Simulation summary

| compound | symmetry | theory | result |
|---|---|---|---|
| CaCoTeO6 | C2 | r2SCAN+U | single-crystal elastic constant C11 275 GPa; single-crystal elastic constant C12 107 GPa; single-crystal elastic constant C13 63.9 GPa; single-crystal elastic constant C22 269 GPa; single-crystal elastic constant C23 62.3 GPa; single-crystal elastic constant C33 134 GPa |
| rhombohedral Ba₂CaC₆O₆N₆ | R3̄ | DFT (r2SCAN) | single-crystal elastic constant C11 163 GPa; single-crystal elastic constant C12 54.1 GPa; single-crystal elastic constant C13 33.4 GPa; single-crystal elastic constant C33 53.7 GPa; single-crystal elastic constant C44 10.6 GPa; single-crystal elastic constant C14 -6.8 GPa |